Sr2LaAu (P4mm) was studied in r²SCAN, where its energy above the hull (EAH) equals 71 meV/atom, its cohesive energy (E_coh) equals 3.13 eV per atom, its density of states at the Fermi level equals 0.66 per eV per atom, its unrenormalised electronic heat capacity coefficient equals 6.24 mJ/(mol K²), its theoretical density equals 5.41 g/cc and its DFT+SOC formation energy equals -0.399 eV per atom.
Within r²SCAN, SrPd5P3 (Cmcm) is found to have an energy above the hull (EAH) of 25 meV/atom, a cohesive energy (E_coh) of 4.32 eV per atom, a density of states at the Fermi level of 0.35 per eV per atom, an unrenormalised electronic heat capacity coefficient of 7.38 mJ/(mol K²) and a theoretical density of 7.73 g/cc.